Simulation summary

formula  space group  method  result
Cu2HgSnS4  I-42m  HSE  conventional cell volume 345.5 Å³; number of formula units Z 2
WC-type TaC  P-6m2  PET-MAD-S 1.6 (machine-learned potential)  conventional cell volume 23.11 Å³; number of formula units Z 1
Ru2Co3Zn5  P-6m2  GGA-PBE  conventional cell volume (Z = 1) 132.0 Å³
CaO2  Immm  MACE-MPA-0 (machine-learned potential)  conventional cell volume (Z = 2) 78.81 Å³